Within r2SCAN+rVV10 shifted to the HSE06 gap, monoclinic PtCr₂O₈ in C2/m, #12 is found to have a n(0) of 2.53, a high-frequency dielectric constant of 6.40, an index of refraction at 589 nm of 2.77, a birefringence in the long-wavelength limit of 0.157, a birefringence at 589 nm of 0.257 and an energy at which direct absorption first reaches 1 per micrometre of 2.50 eV.
Within DFT (r2SCAN), cubic ScNiRhGa in F4̄3m, #216 is found to have a calculated band gap E_g of 0.00 eV.
hexagonal BaZnGe in P6₃/mmc, #194 was studied in r2SCAN + SOC (remark: The undoped crystal's own electrons and holes change the coefficient by 10 μV/K or more up to 10²¹ per cm³ at 300 K, up to 10²¹ at 600 K and up to 10²¹ at 900 K, and the second set's often at heavier doping and lower temperature too. Those values, of which some even have their sign reversed, hang on the overlap, and on giving electrons and holes the same relaxation time. r2SCAN can close a real gap. HSE06 gives these bands no gap), where its equilibrium electron-hole pair density of the undoped crystal at 300 K equals 4.9e+20 cm^-3, its equilibrium electron-hole pair density of the undoped crystal at 600 K equals 5.3e+20 cm^-3 and its equilibrium electron-hole pair density of the undoped crystal at 900 K equals 6.1e+20 cm^-3.
Na2CuV2O4F6·2H2O in P21/c was studied in DFT (r2SCAN), where its b-axis hole effective mass equals 7.2 m₀ and its hole mass along the a-axis equals 20 m₀.
Pnma CuSbS2(001) on I-42m Zr3GeO8(101) was studied in r2SCAN+rVV10, where its separation work equals 0.916 J/m2, its minimum distance across the interface d_min equals 2.25 angstrom and its interface dipole equals 0.458 eV.
orthorhombic Sc₃OsZn₂ in Cmmm, #65 was studied in DFT (r2SCAN), where its small-sphere absorption in water over the 400–700 nm range equals 12 μm²/μm³ and its small-sphere absorption in water over the 700–1350 nm range equals 8.6 μm²/μm³.
Lu3Si2N3O4 in I-4m2 was studied in DFT (r2SCAN), where its ρ_calc equals 9.398 g/cm³, its average nearest-neighbor distance ⟨d_NN⟩ equals 1.975 angstrom, its lattice parameter along the a axis equals 3.519 angstrom, its unit-cell parameter c equals 19.60 angstrom and its mean first-shell distance at the Lu site equals 2.493 angstrom.
Within DFT (r2SCAN), orthorhombic SrAg₂InSn in Imm2, #44 is found to have a stiffness coefficient c44 of 13.7 GPa, a stiffness coefficient c55 of 14.3 GPa and a stiffness coefficient c66 of 12.1 GPa.
Al0.3125Ga0.6875Sb/InAs on GaSb(001) was studied in HSE06 + SOC, where its conduction band offset ΔE_c (positive if lower in Al₀.₃₁₂₅Ga₀.₆₈₇₅Sb) equals -1.19 eV, its valence band offset ΔE_v (positive if lower in InAs) equals 0.469 eV, its calculated band gap E_g of Al₀.₃₁₂₅Ga₀.₆₈₇₅Sb equals 0.984 eV and its calculated band gap E_g of InAs equals 0.263 eV.
the tantalum(110)/silver metasilicate (010) interface was studied in r2SCAN+rVV10, where its minimum distance across the interface d_min equals 2.11 angstrom and its interface dipole equals 0.23 eV.
trigonal Sn₂ZrSe₅Te in P3m1, #156 was studied in OFR2, where its calculated band gap E_g equals 0.00 eV.
orthorhombic Bi₃O₂F₅ in Pnma, #62 was studied in DFT (r2SCAN), where its ΔE_f equals -2.21 eV per atom.
Within r2SCAN+U and HSE06, rhombohedral Sr₆Ni₅O₁₅ in R32, #155 (remark: signs depend on the cell's orientation) is found to have a piezoelectric coefficient e11 of -0.13 C/m2 and a piezoelectric coefficient e14 of -0.11 C/m2.
tetragonal HfTiZn₂ in P4/mmm, #123 was studied in DFT (r2SCAN), where its Im ε_inter at ħω = 3 eV equals 14 and its Im ε_inter at ħω = 5 eV equals 6.9.
Within hybrid DFT (HSE06), Ga substituting for Bi (site 1 of 2) in rhombohedral BaBiO3 in R-3 (1 in 6) is found to have a substitutional energy of -1.30 eV.
rhombohedral SnCd₄Se₂Te₃ in R3m, #160 was studied in DFT (PBEsol), where its calculated band gap E_g equals 0.00 eV.
Ag2CdSiTe3S in Cm was studied in r2SCAN + SOC (remark: The undoped crystal's own electrons and holes change the coefficient by 10 μV/K or more up to 10¹⁹ per cm³ at 900 K, and the second set's often at heavier doping and lower temperature too. Those values hang on the gap, and on giving electrons and holes the same relaxation time. r2SCAN usually makes a gap too narrow. HSE06 gives these bands a gap of 1.13 eV), where its intrinsic Seebeck coefficient along the direction of highest electrical conductivity at 600 K equals -130 μV K⁻¹, its intrinsic Seebeck coefficient along the direction of highest electrical conductivity at 900 K equals -80 μV K⁻¹, its zero-doping Seebeck coefficient at 600 K in the second most conductive principal direction equals -486 μV K⁻¹, its zero-doping Seebeck coefficient at 900 K in the second most conductive principal direction equals -357 μV K⁻¹, its 600 K undoped thermopower along the axis of third-highest σ equals -498 μV K⁻¹ and its 900 K undoped thermopower along the axis of third-highest σ equals -360 μV K⁻¹.
monoclinic Gd(IO₃)₃ in P2₁/c, #14 was studied in DFT (r2SCAN), where its Gd 5d electron count per atom (filled states) equals 1.1, its centroid of the occupied Gd 5d PDOS (E_VBM = 0) equals -3.26 eV, its Gd 4f electron count per atom (filled states) equals 7.1, its centroid of the occupied Gd 4f PDOS (E_VBM = 0) equals -2.32 eV, its I 5p electron count per atom (filled states) equals 2.2 and its centroid of the occupied I 5p PDOS (E_VBM = 0) equals -4.88 eV.
rhombohedral Sc₄CoNi₂Rh in R3̄m, #166 was studied in DFT (r2SCAN), where its cobalt electric field gradient (V_zz) equals 0.49 ×10²¹ V/m², its quadrupole asymmetry parameter for cobalt equals 0.00, its Co NQCC (absolute value) equals 4.94 MHz, its position of the highest-frequency peak in the cobalt NQR spectrum equals 1.06 MHz, its nickel electric field gradient (V_zz) equals 0.03 ×10²¹ V/m² and its rhodium electric field gradient (V_zz) equals -0.91 ×10²¹ V/m².
Within HSE06 + SOC, n-type carriers in tetragonal Al₂SbAs in I4̄2d, #122 is found to have a Seebeck coefficient at 600 K and a carrier concentration of 1e+18 cm⁻³ of -566 μV K⁻¹, a Seebeck coefficient at 600 K and a carrier concentration of 1e+19 cm⁻³ of -369 μV K⁻¹, a Seebeck coefficient at 600 K and a carrier concentration of 1e+20 cm⁻³ of -184 μV K⁻¹ and a Seebeck coefficient at 600 K and a carrier concentration of 1e+21 cm⁻³ of -64 μV K⁻¹.
Within DFT (r2SCAN), orthorhombic LaYAuSi₃ in Fmmm, #69 is found to have a K_0 of 103 GPa.
hexagonal CaAl₂O₄ was studied in DFT (r2SCAN) (remark: signs depend on the cell's orientation), where its piezoelectric coefficient e14 equals 0.00 C/m2, its piezoelectric coefficient e15 equals -0.48 C/m2, its piezoelectric coefficient e31 equals -0.22 C/m2 and its piezoelectric coefficient e33 equals -0.51 C/m2.
The (001) surface of TiNb in P4/nmm (6.4 Å film) was studied in DFT (PBEsol), where its surface formation energy equals 1.70 J/m2.
Al on Ge's site in BaAl2Ge2O8 in C2/c (site 8f at 0.14 0.07 0.89) was studied in r2SCAN with HSE06 band edges (remark: further charges may be stable), where its ZPL of the conduction-band-to-defect transition (initial charge state 0) equals 4.23 eV, its structural relaxation energy after a defect of charge 0 captures an electron equals 1.49 eV, its average vibrational quantum for electron capture by a centre of charge 0 equals 65 meV, its classical activation energy for non-radiative electron capture by a centre of charge 0 equals 1.26 eV, its free-to-bound emission peak (radiative electron capture, initial q = 0) equals 2.74 eV and its free-to-bound emission linewidth at 300 K (electron capture in charge state 0) equals 0.79 eV.